Calculated properties

1. tetragonal As1 Ca2 P1 Pb1 Sn1 in P4mm, (1+1) SL: HSE06 volume 27.3 Å³ per atom